Computed values

Calculations on Y2Mg3In4 [Cmce, No. 64] with r2SCAN yield a hyperbolic bandwidth of 0.00 eV and an average interband ε₂ between 800 and 2500 nm of 44. Calculations on Pt6AgIn8 [R-3] with r2SCAN yield a hyperbolic bandwidth of 0.00 eV and an average interband ε₂ between 800 and 2500 nm of 21. Calculations on Ti6IrTe2 [P-62m, No. 189] with r2SCAN yield a hyperbolic bandwidth of 0.00 eV and an average interband ε₂ between 800 and 2500 nm of 41. With r2SCAN, we obtain for FeCoNiIr [Pmmm, No. 47] a hyperbolic bandwidth of 0.00 eV and an average interband ε₂ between 800 and 2500 nm of 36. Calculations on Ca8Pd3Ag2 [Cmmm] with r2SCAN yield a hyperbolic bandwidth of 0.00 eV and an average interband ε₂ between 800 and 2500 nm of 37. With r2SCAN, we obtain for Mg5Pt6Cu [Immm, No. 71] a hyperbolic bandwidth of 0.00 eV and an average interband ε₂ between 800 and 2500 nm of 21. Calculations on MgAu5Zn6 [Immm, No. 71] with r2SCAN yield a hyperbolic bandwidth of 0.00 eV and an average interband ε₂ between 800 and 2500 nm of 48. With r2SCAN, we obtain for ZrPd4Pt3 [Immm] a hyperbolic bandwidth of 0.00 eV and an average interband ε₂ between 800 and 2500 nm of 50. With r2SCAN, we obtain for Ni2RhZn6 [P-3m1, No. 164] a hyperbolic bandwidth of 0.00 eV and an average interband ε₂ between 800 and 2500 nm of 35. Calculations on AgGa2 [P4/mmm] with r2SCAN yield a hyperbolic bandwidth of 0.00 eV and an average interband ε₂ between 800 and 2500 nm of 34. Calculations on CaYPdZn [Amm2] with r2SCAN yield a hyperbolic bandwidth of 0.00 eV and an average interband ε₂ between 800 and 2500 nm of 48. With r2SCAN, we obtain for AgIn2Ga [Amm2] a hyperbolic bandwidth of 0.00 eV and an average interband ε₂ between 800 and 2500 nm of 61. Calculations on Sc4RhPd2 [R-3m, No. 166] with r2SCAN yield a hyperbolic bandwidth of 0.00 eV and an average interband ε₂ between 800 and 2500 nm of 38. Calculations on ZrZn8 [I4/mmm] with r2SCAN yield a hyperbolic bandwidth of 0.00 eV and an average interband ε₂ between 800 and 2500 nm of 41. With r2SCAN, we obtain for Ca2RuIr3Ga4 [P-4m2] a hyperbolic bandwidth of 0.00 eV and an average interband ε₂ between 800 and 2500 nm of 41. With r2SCAN, we obtain for Rh2Cu2Zn3 [R-3m, No. 166] a hyperbolic bandwidth of 0.00 eV and an average interband ε₂ between 800 and 2500 nm of 33. Calculations on AgSnSe2 [P4/mmm, No. 123] with r2SCAN yield a hyperbolic bandwidth of 0.39 eV and an average interband ε₂ between 800 and 2500 nm of 13. Calculations on Ba2Zn4GaAl3 [P-4m2, No. 115] with r2SCAN yield a hyperbolic bandwidth of 0.00 eV and an average interband ε₂ between 800 and 2500 nm of 23. With r2SCAN, we obtain for YNi4P2 [R-3m] a hyperbolic bandwidth of 0.00 eV and an average interband ε₂ between 800 and 2500 nm of 30. With r²SCAN+rVV10, we obtain for La2AsSe [I41/amd, No. 141] a hyperbolic bandwidth of 0.00 eV and an average interband ε₂ between 800 and 2500 nm of 0.79. Calculations on Ba2SrAl2Sn2 [Immm, No. 71] with r2SCAN yield a hyperbolic bandwidth of 0.21 eV and an average interband ε₂ between 800 and 2500 nm of 9.9. With r2SCAN, we obtain for SrAu2GaAl [P4/nmm, No. 129] a hyperbolic bandwidth of 0.00 eV and an average interband ε₂ between 800 and 2500 nm of 48. Calculations on ScHfIn6 [P4/mmm] with r2SCAN yield a hyperbolic bandwidth of 0.00 eV and an average interband ε₂ between 800 and 2500 nm of 38. With r2SCAN, we obtain for Sc2PdGa8 [P4/mmm, No. 123] a hyperbolic bandwidth of 0.00 eV and an average interband ε₂ between 800 and 2500 nm of 39. Calculations on Ti10AuSb5 [I422, No. 97] with r2SCAN yield a hyperbolic bandwidth of 0.00 eV and an average interband ε₂ between 800 and 2500 nm of 40. Calculations on Au2SnTe3 [P-3m1] with r²SCAN+rVV10 yield a hyperbolic bandwidth of 0.00 eV and an average interband ε₂ between 800 and 2500 nm of 69. Calculations on Nb14InSn [Cmmm, No. 65] with r2SCAN yield a hyperbolic bandwidth of 0.00 eV and an average interband ε₂ between 800 and 2500 nm of 51. With r2SCAN, we obtain for BaMg2Pd3 [P6/mmm, No. 191] a hyperbolic bandwidth of 0.00 eV and an average interband ε₂ between 800 and 2500 nm of 25. With r2SCAN, we obtain for Ca2Zn2Al3 [C2/m, No. 12] a hyperbolic bandwidth of 0.00 eV and an average interband ε₂ between 800 and 2500 nm of 34. Calculations on Ba2Pt4Zn3Ge [P-4m2, No. 115] with r2SCAN yield a hyperbolic bandwidth of 0.00 eV and an average interband ε₂ between 800 and 2500 nm of 29. With r2SCAN, we obtain for CaRhAuSi2 [I-4m2, No. 119] a hyperbolic bandwidth of 0.00 eV and an average interband ε₂ between 800 and 2500 nm of 35. With r2SCAN, we obtain for La2Pd4GaAl [P-3m1, No. 164] a hyperbolic bandwidth of 0.00 eV and an average interband ε₂ between 800 and 2500 nm of 28.